Calculated properties

When tetragonal NaLiAl2Te4 (space group I-4) is calculated with r2SCAN+rVV10 shifted to the HSE06 gap, the refractive index at long wavelengths is 2.35, the electronic permittivity is 5.54, the refractive index at 589 nm is 2.51, the birefringence at long wavelengths is 0.026, the birefringence at 589 nm is 0.017 and the Abbe number is 11.
We ran r2SCAN shifted to the HSE06 gap on monoclinic Cs3CuHg2F9 (space group C2/m) and found that its refractive index at long wavelengths is 1.66, its electronic permittivity is 2.76, its refractive index at 589 nm is 1.69, its birefringence at long wavelengths is 0.014, its birefringence at 589 nm is 0.018 and its Abbe number is 31.
When trigonal SrPdRhO6 (space group P312) is calculated with r2SCAN shifted to the HSE06 gap, the refractive index at long wavelengths is 3.07, the electronic permittivity is 9.40, the refractive index at 589 nm is 1.38, the birefringence at long wavelengths is 0.536, the birefringence at 589 nm is 0.630 and the onset of direct absorption at 1 per μm is 1.28 eV.
When monoclinic MgPuO4 (space group P21/c) is calculated with r2SCAN shifted to the HSE06 gap, the refractive index at long wavelengths is 2.24, the electronic permittivity is 5.02, the refractive index at 589 nm is 2.45, the birefringence at long wavelengths is 0.150, the birefringence at 589 nm is 0.325 and the onset of direct absorption at 1 per μm is 2.34 eV.
When cubic Cs2TlIrF6 (space group Fm-3m) is calculated with r2SCAN shifted to the HSE06 gap + spin-orbit coupling, the refractive index at long wavelengths is 1.69, the electronic permittivity is 2.86, the refractive index at 589 nm is 1.72, the Abbe number is 37, the onset of direct absorption at 1 per μm is 4.40 eV and the theoretical onset above band gap is 0.75 eV.
We ran r2SCAN shifted to the HSE06 gap on monoclinic CsCu2F7 (space group C2/c) and found that its refractive index at long wavelengths is 1.70, its electronic permittivity is 2.87, its refractive index at 589 nm is 1.76, its birefringence at long wavelengths is 0.188, its birefringence at 589 nm is 0.201 and its Abbe number is 13.
When monoclinic MgSnP2O7 (space group P21/c) is calculated with r2SCAN shifted to the HSE06 gap, the refractive index at long wavelengths is 1.77, the electronic permittivity is 3.13, the refractive index at 589 nm is 1.80, the birefringence at long wavelengths is 0.033, the birefringence at 589 nm is 0.046 and the Abbe number is 30.
When tetragonal PmGdO2I2 (space group P4mm) is calculated with r2SCAN+rVV10 shifted to the HSE06 gap, the refractive index at long wavelengths is 2.12, the electronic permittivity is 4.48, the refractive index at 589 nm is 2.17, the birefringence at long wavelengths is 0.105, the birefringence at 589 nm is 0.116 and the Abbe number is 28.